crystal; symmetry; theory; remark; maximum-to-minimum directional phonon thermal conductivity ratio at room temperature from r²SCAN+U; smallest principal value of the r2SCAN+U lattice thermal conductivity tensor at room temperature [W/mK]; κ_l,avg (300 K, phonon BTE, r2SCAN+U) [W/mK]
monoclinic ScCrAsO₆; Cc; Boltzmann equation in r2SCAN+U; without scattering by spins; 1.55; 7.97; 10.75